Calculated properties

According to HSE06, Gd(OH)3 in P63/m has a calculated bandgap energy of 5.45 eV. At the HSE06 level, Au4Mg3 in Immm shows a calculated bandgap energy of 0.00 eV.